First-principles data

Q: What does r2SCAN give for Nd2Cu2O5 [Pbam] (remark: 4f moments left out)?
A: The magnetic moment per formula unit is 0.00 μB.

Q: What does r2SCAN give for orthorhombic YRuVO$_{6}$ [Cccm]?
A: The total magnetic moment is 1.14 μB per formula unit.

Q: What does AM05 give for orthorhombic Nb$_{3}$VO$_{8}$ [Cmmm] (remark: other calculations of this phase find no net moment)?
A: The total spin moment per formula unit is 3.31 μB.

Task: estimate the PBEsol result for trigonal TiBr$_{2}$ [P$\bar{3}$m1] (remark: it relaxed far from the starting structure; in its own antiferromagnetic order).
Answer: total magnetic moment 0.00 μB per formula unit

Task: estimate the HSEsol result for tetragonal VHfZrNbO₈ [I-4] (remark: another spin order may be lower).
Answer: magnetic moment per formula unit 2.00 μB

Task: estimate the r2SCAN+U result for tetragonal Li$_{4}$GeV$_{2}$SiO$_{10}$ [P$\bar{4}$m2].
Answer: magnetic moment 0.00 μB/formula unit

Task: estimate the r2SCAN result for tetragonal CaCu$_{4}$Zn$_{5}$In$_{2}$ [P4/mbm].
Answer: magnetic moment 0.00 μB/formula unit

Q: What does r2SCAN+U give for orthorhombic Sr$_{2}$BiFeO$_{5}$ [Cmc2$_{1}$]?
A: The total spin moment is 0.00 μB per formula unit.

Q: What does r2SCAN give for tetragonal NbNiGe [I4/mmm]?
A: The magnetic moment is 0.00 μB/formula unit.

Task: estimate the r2SCAN result for tetragonal KBaIrH$_{6}$ [P4/nmm].
Answer: magnetic moment per formula unit 0.00 μB

Task: estimate the WC result for orthorhombic SmRhO$_{3}$ [Pnma] (remark: other calculations of this phase find no net moment).
Answer: total magnetic moment 5.0 μB per formula unit

Q: What does mBEEF give for tetragonal MnNi$_{5}$Ga$_{4}$ [P4/mmm] (remark: another spin order may be lower)?
A: The net magnetic moment is 4.69 μB per formula unit.